Compound	Symmetry	Case	expt.	Method	Result
alpha-quartz BeF2	P3121	-	BeF2 (amorphous): Debye temperature 390 K (low-temperature limit)	r2SCAN	largest phonon frequency in the Brillouin zone 995 cm-1; highest LO phonon frequency at Γ 995 cm-1; first moment of the normalized phonon density of states 463 cm-1; θD (from mean phonon frequency) 889 K; max. phononic bandgap width 58 cm-1; zero-point energy 86.2 meV per atom
Ba2Fe2Ge2N	C2/m	-	-	r2SCAN	single-crystal elastic constant C46 5.5 GPa
GaAg2BS4	I-4	-	-	r2SCAN	single-crystal elastic constant C11 112 GPa; single-crystal elastic constant C12 68.5 GPa; single-crystal elastic constant C13 68.7 GPa; single-crystal elastic constant C33 93.2 GPa; single-crystal elastic constant C44 19.4 GPa; single-crystal elastic constant C66 36.2 GPa
ZrTi3 intermetallic	P63/mmc	(20-21) surface	-	PBEsol	work function Φ 3.99 eV